Computed values

With DFT-PBEsol, we obtain for hexagonal diamond silicon [No. 194] a volume of the conventional unit cell of 80.03 Å³ and a number of atoms in the cell of 4.
With r2SCAN+rVV10, we obtain for RbPuCl6 [P-31c] a volume of the conventional unit cell (16 atoms) of 510.2 Å³.
With DFT (LDA), we obtain for cubic perovskite BaNbO3 a volume of the conventional unit cell (5 atoms) of 66.38 Å³.
With DFT-r2SCAN, we obtain for GdBi3O6 [C2/c] a volume of the conventional unit cell of 722.4 Å³, a number of atoms in the cell of 40 and a volume per atom of 18.06 Å³.
Calculations on LaYO3 (lanthanum yttrium oxide) [No. 8] with DFT-r2SCAN yield a volume of the conventional unit cell (30 atoms) of 461.4 Å³ and a volume per atom of 15.38 Å³.
With r2SCAN+rVV10, we obtain for Na3Np2SbTe6 [C2/m] a volume of the conventional unit cell of 775.2 Å³, a number of formula units Z of 2 and a volume per atom of 32.30 Å³.
Calculations on C1 N3 Sr1 Th3 [No. 160] with DFT-HSE06 yield a volume of the conventional unit cell (hexagonal axes) of 435.8 Å³ and a number of formula units Z of 3.
Calculations on Cd1 Ga9 Hg3 Ir8 Pd3 [No. 25] with DFT-r2SCAN yield a volume of the conventional unit cell of 368.4 Å³, a number of atoms in the cell of 24 and a volume per atom of 15.35 Å³.